Simulation summary

r²SCAN predicts that Hf1 Nb1 O6 Sr2 [P4/mmm] has a cell volume V (10 atoms) of 135.1 Å³ and a volume per atom of 13.51 Å³.

GGA-PBEsol predicts that YAB (YAl3B4O12) [R32] has a cell volume V (hexagonal axes) of 541.5 Å³, a number of formula units Z of 3 and a volume per atom of 9.025 Å³.

r²SCAN predicts that rutile zinc(II) fluoride has a cell volume V (Z = 2) of 69.18 Å³.

r2SCAN+D4 gives hcp Cd [P63/mmc] a cell volume V (2 atoms) of 43.32 Å³.

GGA-PBE predicts that Al3 As2 P1 [P3m1] has a cell volume V (Z = 1) of 135.9 Å³ and a volume per atom of 22.66 Å³.

r2SCAN+rVV10 gives Be1 Br3 Cs1 [P63/mmc] a cell volume V of 325.1 Å³ and a number of formula units Z of 2.

r2SCAN+rVV10 predicts that P6 Pd1 Pt2 [Pnnm] has a cell volume V (Z = 2) of 287.6 Å³.

r²SCAN gives Au1 Pd1 Sb2 [P-3m1] a cell volume V of 88.80 Å³, a number of atoms in the cell of 4 and a volume per atom of 22.20 Å³.

PBE+D3 predicts that beta-K2SO4-type dibarium silicate has a cell volume V of 446.6 Å³ and a number of formula units Z of 4.

r²SCAN gives Be1 Os2 Pt1 [F-43m] a cell volume V of 216.5 Å³ and a number of atoms in the cell of 16.

PET-OMat-S (machine-learned potential) gives Al2 As1 P1 [P3m1] a cell volume V of 88.64 Å³, a number of formula units Z of 1 and a volume per atom of 22.16 Å³.

HSE06 gives Zn2Sn2AsP3 [C2] a cell volume V (16 atoms) of 374.7 Å³.

r²SCAN gives Cs3 I5 Rb2 [C2/m] a cell volume V of 1111 Å³ and a number of atoms in the cell of 20.

GGA-PBEsol predicts that N3 Sc2 Ti1 [Immm] has a cell volume V of 124.8 Å³ and a number of formula units Z of 2.

rev-vdW-DF2 gives Bi1 O8 Se2 V1 [P21/c] a cell volume V (Z = 8) of 1329 Å³ and a volume per atom of 13.84 Å³.

r2SCAN+D3(BJ) predicts that ZrNCl [R-3m] has a cell volume V (hexagonal axes) of 310.0 Å³ and a number of formula units Z of 6.

mBEEF gives Ba1 Pt1 Sn3 [I4mm] a cell volume V of 266.6 Å³ and a number of atoms in the cell of 10.

MACE-MPA-0 (machine-learned potential) gives Al2 Rh1 Ta1 [P4/mmm] a cell volume V (Z = 1) of 60.74 Å³.

r2SCAN+rVV10 gives Ag2GeTe3 [Cmc21] a cell volume V of 738.5 Å³, a number of formula units Z of 4 and a volume per atom of 30.77 Å³.

GGA-PBEsol predicts that Ag4 Cl5 Na1 [I4/mmm] has a cell volume V (Z = 2) of 409.2 Å³ and a volume per atom of 20.46 Å³.

SevenNet-l3i5 (machine-learned potential) predicts that C54 titanium disilicide [Fddd] has a cell volume V (Z = 8) of 340.2 Å³ and a volume per atom of 14.17 Å³.

PET-MAD-S 1.6 (machine-learned potential) predicts that Al6 As2 P3 Sb1 [P-4m2] has a cell volume V (12 atoms) of 272.1 Å³.

r2SCAN+rVV10 predicts that Li1 Sb1 Sr1 [P63/mmc] has a cell volume V (6 atoms) of 166.7 Å³ and a volume per atom of 27.79 Å³.

r2SCAN+rVV10 predicts that Ag2 Hg1 Se4 Sn1 [I-42m] has a cell volume V of 442.7 Å³ and a number of atoms in the cell of 16.